{"compound": "CoRu₃", "space_group": "P6̄m2, hexagonal", "system": "(101̄1) facet, outermost layer Ru, subsurface Ru and Ru", "method": "r2SCAN", "work function Φ [eV]": 4.74}
{"compound": "MgLa₂P₂", "space_group": "P4/mbm, tetragonal", "system": "(100) facet, 11.5 Å thick layer", "method": "HSE06", "work function Φ [eV]": 3.11}
{"compound": "YAuGe", "space_group": "P6₃mc, hexagonal", "system": "(101̄2) facet, outermost layer Ge, subsurface Au and 2 Y", "method": "r2SCAN", "work function Φ [eV]": 4.06}
{"compound": "RbAg₂Au₃", "space_group": "Cmmm, orthorhombic", "system": "(041) facet", "method": "r2SCAN", "work function Φ [eV]": 3.45}
{"compound": "tr3-calcium disilicide", "system": "(0001) facet, outermost layer Si, subsurface Si", "method": "r2SCAN", "work function Φ [eV]": 4.86}
{"compound": "dhcp praseodymium", "space_group": "P6₃/mmc, hexagonal", "system": "(202̄3) facet", "method": "r2SCAN", "work function Φ [eV]": 2.93, "lab value": "Pr (hexagonal, P63/mmc): work function 2.7 eV (photoelectric)"}
{"compound": "BaCr₂As₂", "space_group": "I4/mmm, tetragonal", "system": "(101) facet, outermost layer As, subsurface Cr", "method": "r2SCAN", "work function Φ [eV]": 4.34}
{"compound": "W2Ga5", "space_group": "P4/mbm", "system": "(100) surface, ending in W over Ga", "method": "r2SCAN", "work function Φ [eV]": 4.73}
{"compound": "Zr2NbSe6", "space_group": "C2/m", "system": "sheet, 1 layer", "method": "rVV10", "work function Φ [eV]": 5.26}
{"compound": "cubic rhodium silicide", "space_group": "P2₁3, cubic", "system": "(100) facet, outermost layer RhSi, subsurface RhSi", "method": "r2SCAN", "work function Φ [eV]": 4.55}
{"compound": "PbSc₂O₂", "space_group": "I4/mmm, tetragonal", "system": "(101) facet", "method": "r2SCAN", "work function Φ [eV]": 3.91}
{"compound": "Hf₄C₃N", "space_group": "P4/mmm, tetragonal", "system": "(110) facet, 6.9 Å thick layer", "method": "r2SCAN", "remark": "doubtful", "work function Φ [eV]": 3.24}